HSEsol predicts that Cd23Mg8GeSe32 in No. 111 has a formation energy of -0.87 eV/atom. r2SCAN predicts that MoFeLaCaO6 in No. 7 has a mean spins with what they induce (Fe) of 4.49 μB and a mean spins with what they induce (Mo) of 1.5 μB. In experiments on CoCO3 (R-3c), the Néel temperature is 17.6 K and the Curie-Weiss temperature is -52 K. r2SCAN+U gives calcite-type cobalt carbonate a Neel temperature of 19 K, a mean field temperature of 24 K, a Curie Weiss temperature of -26 K, a magnon bandwidth of 4.3 meV and a fastest magnon speed of 1.6 km/s. r2SCAN+rVV10 gives the rhombohedral BaSnF6(01-12)/SiO2(001) (I-42d) interface, fit 2 a shortest distance across of 1.64 Å and an interface dipole of -2.13 eV.